First-principles data

Crystal & Symmetry & Functional & Result \\
\hline
IrNiLa$_2$O$_6$ & P$\bar{1}$, No. 2 & r²SCAN+U shifted to the HSE06 gap & RI (long-wavelength limit) 2.43; ε$_∞$ 5.92; real refractive index (589 nm) 2.36; optical birefringence (λ → ∞) 0.211; optical anisotropy Δn (589 nm) 0.398; photon energy at which the direct absorption coefficient reaches 1 μm⁻¹ 1.65 eV \\
C$_{10}$H$_{10}$Cl$_2$CuN$_2$ & P2$_1$/c, No. 14 & r²SCAN+rVV10 shifted to the HSE06 gap & RI (long-wavelength limit) 1.76; ε$_∞$ 3.09; real refractive index (589 nm) 1.79; optical birefringence (λ → ∞) 0.227; optical anisotropy Δn (589 nm) 0.241; Abbe no. 30 \\